DFT results

According to r2SCAN meta-GGA, M-YTaO4 (C2/c, No. 15) has an average distance from Ta to its 4 nearest neighbors of 1.907 Å.